Computed values

Compound	Functional	Mean atomic volume Vat (T = 300 K) [Å³ per atom]	Density ρ at room temperature [g/cm³]	Static bulk modulus B0 [GPa]	Modulus of hydrostatic compression at a temperature of 0 K [GPa]	Modulus of hydrostatic compression at a temperature of 300 K [GPa]	Heat capacity at constant pressure (T = 300 K) [J/(mol K)]	lab value
2H-molybdenum(IV) selenide (MoSe2)	r2SCAN+rVV10	21.06	6.67	33	33	31	68.7	density 6.9 g/cm³ (hexagonal, 298 K), bulk modulus 45.7 GPa, heat capacity 70.584 J/(mol K) (298.15 K)